Calculated properties

* SrGe2O5 in P-1: DFT-r2SCAN main Raman peak position 523 cm-1, percentage of the total Raman spectral area in the strongest line 21, Raman efficiency (strongest line) 70 ×10⁻⁹ per cm per sr, total Raman efficiency S_tot 330 ×10⁻⁹ per cm per sr, average electronic dielectric constant 3.59
* Al4TiO8 in C2/m: DFT-r2SCAN main Raman peak position 895 cm-1, percentage of the total Raman spectral area in the strongest line 32, Raman efficiency (strongest line) 67 ×10⁻⁹ per cm per sr, total Raman efficiency S_tot 210 ×10⁻⁹ per cm per sr, average electronic dielectric constant 3.48
* Mg2BaP2 in P-3m1: r2SCAN+rVV10 and r2SCAN main Raman peak position 156 cm-1, percentage of the total Raman spectral area in the strongest line 61, Raman efficiency (strongest line) 790 ×10⁻⁹ per cm per sr, total Raman efficiency S_tot 1300 ×10⁻⁹ per cm per sr, average electronic dielectric constant 7.25
* ordered Mg0.25Cd0.75Se in P-43m: r2SCAN+rVV10 and r2SCAN main Raman peak position 55 cm-1, percentage of the total Raman spectral area in the strongest line 87, Raman efficiency (strongest line) 510 ×10⁻⁹ per cm per sr, total Raman efficiency S_tot 580 ×10⁻⁹ per cm per sr, average electronic dielectric constant 5.74
* ordered Hf0.5Zr0.5SiO4 in I-4m2: DFT-r2SCAN main Raman peak position 1018 cm-1, percentage of the total Raman spectral area in the strongest line 33, Raman efficiency (strongest line) 80 ×10⁻⁹ per cm per sr, total Raman efficiency S_tot 240 ×10⁻⁹ per cm per sr, average electronic dielectric constant 3.79
* ordered Hg0.25Zn0.75S in Pmn21: DFT-r2SCAN main Raman peak position 275 cm-1, percentage of the total Raman spectral area in the strongest line 37, Raman efficiency (strongest line) 340 ×10⁻⁹ per cm per sr, total Raman efficiency S_tot 920 ×10⁻⁹ per cm per sr, average electronic dielectric constant 6.01
* yavapaiite-type BaGeP2O8 in C2/m: DFT-r2SCAN main Raman peak position 388 cm-1, percentage of the total Raman spectral area in the strongest line 43, Raman efficiency (strongest line) 76 ×10⁻⁹ per cm per sr, total Raman efficiency S_tot 180 ×10⁻⁹ per cm per sr, average electronic dielectric constant 2.82
* HfY2O5 in Cmcm: DFT-r2SCAN main Raman peak position 569 cm-1, percentage of the total Raman spectral area in the strongest line 21, Raman efficiency (strongest line) 63 ×10⁻⁹ per cm per sr, total Raman efficiency S_tot 290 ×10⁻⁹ per cm per sr, average electronic dielectric constant 3.57